First-principles data

At the r2SCAN+rVV10 level, Cd4RbP2Sb (space group R-3m) shows a volume of the unit cell (hexagonal axes) of 647.0 Å³ and a number of formula units Z of 3.

According to DFT-PBEsol, InSc4N5 (space group R-3m) has a volume of the unit cell (hexagonal axes) of 344.1 Å³ and a number of formula units Z of 3.